First-principles data

ZrTi₂N in Cmmm, orthorhombic by r2SCAN with the coupling to phonons → Sommerfeld coefficient γ in r2SCAN, with any correction for spin-orbit coupling 4.25 mJ/(mol K²)